Simulation summary

Q: What does DFT-r2SCAN give for CrMg5Rh6 in Immm?
A: The formation energy relative to the convex hull is 5 meV atom⁻¹, the cohesive energy is 4.15 eV atom⁻¹, the density of states at the Fermi energy is 0.48 per eV per atom, the γ_bare is 13.6 mJ/(mol K²) and the volumetric mass density is 7.56 g/cm³.

Q: What does PBEsol+DMFT give for NbPt2 in I4/mmm?
A: The γ is 3.840 mJ/(mol K²).

Task: estimate the PBEsol+DMFT result for AgAu4Ni in P4/mmm.
Answer: γ 9.762 mJ/(mol K²)

Q: What does DFT-r2SCAN give for FeGa2MnPd4 in P4/mmm?
A: The formation energy relative to the convex hull is 59 meV atom⁻¹, the cohesive energy is 4.23 eV atom⁻¹, the density of states at the Fermi energy is 0.41 per eV per atom, the γ_bare is 7.76 mJ/(mol K²) and the volumetric mass density is 9.75 g/cm³.

Q: What does PBEsol+DMFT give for CGaTaTi in P-3m1?
A: The γ is 3.104 mJ/(mol K²).

Q: What does DFT-r2SCAN give for Chevrel-phase AgMo6Se8?
A: The formation energy relative to the convex hull is 41 meV atom⁻¹, the cohesive energy is 4.35 eV atom⁻¹, the density of states at the Fermi energy is 0.68 per eV per atom, the γ_bare is 24.0 mJ/(mol K²) and the volumetric mass density is 6.93 g/cm³.

Q: What does DFT-r2SCAN give for GeLaPd2 in Pnma?
A: The formation energy relative to the convex hull is 3 meV atom⁻¹, the cohesive energy is 4.92 eV atom⁻¹, the density of states at the Fermi energy is 0.40 per eV per atom, the γ_bare is 3.80 mJ/(mol K²) and the volumetric mass density is 8.86 g/cm³.

Task: estimate the DFT-r2SCAN result for AgLaMgP2 in P3m1.
Answer: frequency of the lowest Γ-point optical mode (negative values denote imaginary frequencies) 88.59 cm⁻¹, isotropically averaged linear thermal expansion coefficient (TEC) at 300 K 12.15 ×10⁻⁶ K⁻¹, linear thermal expansion coefficient perpendicular to the c axis at 300 K 12.07 ×10⁻⁶ K⁻¹, α_c at 300 K 12.31 ×10⁻⁶ K⁻¹, Grüneisen constant γ at 300 K 1.622 and C_p at 300 K 117.50 J/(mol K)

Q: What does DFT-r2SCAN give for Nb2RhZn in Pmmm?
A: The formation energy relative to the convex hull is 67 meV atom⁻¹, the cohesive energy is 5.25 eV atom⁻¹, the density of states at the Fermi energy is 0.57 per eV per atom, the γ_bare is 5.36 mJ/(mol K²) and the volumetric mass density is 9.38 g/cm³.

Task: estimate the DFT-r2SCAN result for Mn4Fe2Sb3 in P-4m2.
Answer: formation energy relative to the convex hull 59 meV atom⁻¹, cohesive energy 3.42 eV atom⁻¹, density of states at the Fermi energy 0.27 per eV per atom, γ_bare 5.76 mJ/(mol K²), volumetric mass density 7.20 g/cm³ and ΔH_f (incl. SOC) -0.099 eV atom⁻¹

Task: estimate the DFT-r2SCAN result for CuLaY2 in P4mm.
Answer: formation energy relative to the convex hull 80 meV atom⁻¹, cohesive energy 4.06 eV atom⁻¹, density of states at the Fermi energy 0.87 per eV per atom, γ_bare 8.16 mJ/(mol K²) and volumetric mass density 5.48 g/cm³

Task: estimate the PBEsol+DMFT result for FeB-type titanium monosilicide (TiSi).
Answer: γ 1.352 mJ/(mol K²)

Task: estimate the DFT-r2SCAN result for Mg4AgSn in C2/c.
Answer: formation energy relative to the convex hull 93 meV atom⁻¹, cohesive energy 2.28 eV atom⁻¹, density of states at the Fermi energy 0.34 per eV per atom, γ_bare 4.86 mJ/(mol K²), volumetric mass density 4.05 g/cm³ and ΔH_f (incl. SOC) -0.118 eV atom⁻¹

Q: What does DFT-r2SCAN give for AcBa2N4Pa in P2/m?
A: The formation energy relative to the convex hull is 28 meV atom⁻¹, the cohesive energy is 5.41 eV atom⁻¹, the density of states at the Fermi energy is 0.06 per eV per atom, the γ_bare is 1.04 mJ/(mol K²), the volumetric mass density is 8.16 g/cm³ and the ΔH_f (incl. SOC) is -1.278 eV atom⁻¹.

Q: What does r2SCAN+rVV10 give for amorphous Al0.68Si0.32O0.99N0.45 (remark: a learned potential made the glass)?
A: The vibrational entropy S_vib at 300 K is 1.48 k_B per atom and the zero-point energy is 97.7 meV atom⁻¹.

Task: estimate the DFT-r2SCAN result for Ir2Mg2Si in Immm.
Answer: formation energy relative to the convex hull 12 meV atom⁻¹, cohesive energy 5.09 eV atom⁻¹, density of states at the Fermi energy 0.37 per eV per atom, γ_bare 4.35 mJ/(mol K²), volumetric mass density 9.25 g/cm³ and ΔH_f (incl. SOC) -0.609 eV atom⁻¹

Task: estimate the PBEsol+DMFT result for FeGa5Os4 in P4/mmm (-0.8% (110) biaxial strain).
Answer: γ 27.32 mJ/(mol K²)

Task: estimate the DFT-r2SCAN result for IrLaPtSi2 in P4/nmm.
Answer: formation energy relative to the convex hull 0.0 meV atom⁻¹, cohesive energy 6.40 eV atom⁻¹, density of states at the Fermi energy 0.31 per eV per atom, γ_bare 3.65 mJ/(mol K²), volumetric mass density 10.83 g/cm³ and ΔH_f (incl. SOC) -1.179 eV atom⁻¹

Task: estimate the r2SCAN+U, quasi-harmonic to first order, at constant pressure, with the electrons' part, if any result for CuLuO3 in Pnma.
Answer: constant-pressure heat capacity C_p at 300 K calculated with r2SCAN+U 98.5 J/(mol K)

Q: What does DFT-r2SCAN give for amorphous Fe72Co14B14 (at.%) (remark: a learned potential made the glass)?
A: The vibrational entropy S_vib at 300 K is 3.13 k_B per atom and the zero-point energy is 45.4 meV atom⁻¹.

Q: What does DFT-r2SCAN give for As2Bi2Pd3 in P21/c?
A: The formation energy relative to the convex hull is 91 meV atom⁻¹, the cohesive energy is 3.46 eV atom⁻¹, the density of states at the Fermi energy is 0.50 per eV per atom, the γ_bare is 8.19 mJ/(mol K²), the volumetric mass density is 9.77 g/cm³ and the ΔH_f (incl. SOC) is -0.204 eV atom⁻¹.

Task: estimate the r2SCAN+U result for Mn3O8Sr2Y in P4/mmm.
Answer: C_V at 50 K 43 J/(mol K), C_V at 100 K 125 J/(mol K), C_V at 200 K 237 J/(mol K), C_V at 298 K 287 J/(mol K), C_V at 600 K 332 J/(mol K) and C_V at 1000 K 343 J/(mol K)

Q: What does DFT-r2SCAN give for CuMg2Pt5 in I4/mmm?
A: The formation energy relative to the convex hull is 0.0 meV atom⁻¹, the cohesive energy is 5.07 eV atom⁻¹, the density of states at the Fermi energy is 0.56 per eV per atom, the γ_bare is 10.56 mJ/(mol K²), the volumetric mass density is 15.23 g/cm³ and the ΔH_f (incl. SOC) is -0.579 eV atom⁻¹.

Q: What does r2SCAN+U give for Sr2NiO4 in Fd-3m?
A: The formation energy relative to the convex hull is 444 meV atom⁻¹, the density of states at the Fermi energy is 0.50 per eV per atom, the γ_bare is 8.19 mJ/(mol K²) and the volumetric mass density is 4.61 g/cm³.

Task: estimate the PBEsol+DMFT result for CuIn2Ti2Zr in I4/mmm.
Answer: γ 14.982 mJ/(mol K²)

Task: estimate the DFT-r2SCAN result for Au2RhZr in I4/mmm.
Answer: formation energy relative to the convex hull 5 meV atom⁻¹, cohesive energy 5.12 eV atom⁻¹, density of states at the Fermi energy 0.29 per eV per atom, γ_bare 2.72 mJ/(mol K²), volumetric mass density 14.37 g/cm³ and ΔH_f (incl. SOC) -0.656 eV atom⁻¹

Task: estimate the DFT-r2SCAN result for Au2Ga3Mg2 in C2/m.
Answer: formation energy relative to the convex hull 67 meV atom⁻¹, cohesive energy 3.00 eV atom⁻¹, density of states at the Fermi energy 0.26 per eV per atom, γ_bare 4.34 mJ/(mol K²), volumetric mass density 8.48 g/cm³ and ΔH_f (incl. SOC) -0.333 eV atom⁻¹

Task: estimate the DFT-r2SCAN result for InPtZr2 in P4/mmm.
Answer: formation energy relative to the convex hull 116 meV atom⁻¹, cohesive energy 5.57 eV atom⁻¹, density of states at the Fermi energy 0.69 per eV per atom, γ_bare 6.52 mJ/(mol K²), volumetric mass density 10.17 g/cm³ and ΔH_f (incl. SOC) -0.699 eV atom⁻¹

Q: What does DFT-r2SCAN give for GeLa2Pt4Zn3 in P-4m2?
A: The formation energy relative to the convex hull is 40 meV atom⁻¹, the cohesive energy is 4.80 eV atom⁻¹, the density of states at the Fermi energy is 0.48 per eV per atom, the γ_bare is 11.4 mJ/(mol K²), the volumetric mass density is 11.33 g/cm³ and the ΔH_f (incl. SOC) is -0.883 eV atom⁻¹.

Q: What does DFT-r2SCAN give for Cu6PdZn in P-6m2?
A: The formation energy relative to the convex hull is 76 meV atom⁻¹, the cohesive energy is 3.69 eV atom⁻¹, the density of states at the Fermi energy is 0.31 per eV per atom, the γ_bare is 5.92 mJ/(mol K²) and the volumetric mass density is 9.43 g/cm³.

Task: estimate the PBEsol+DMFT result for AuNi in P4/nmm (2 GPa).
Answer: γ 18.534 mJ/(mol K²)

Q: What does r2SCAN+U give for Ba3Co2RuO9 in Cm?
A: The lattice vibrational entropy at 50 K is 28 J/(mol K), the lattice vibrational entropy at 100 K is 94 J/(mol K), the lattice vibrational entropy at 200 K is 225 J/(mol K), the lattice vibrational entropy at 298 K is 333 J/(mol K), the lattice vibrational entropy at 600 K is 562 J/(mol K) and the lattice vibrational entropy at 1000 K is 746 J/(mol K).